compound & symmetry & functional & unit-cell volume (16 atoms) [Å³] \\
\hline
cubic FeMnTiSi & F$\bar{4}$3m, no. 216 & r2SCAN & 184.5 \\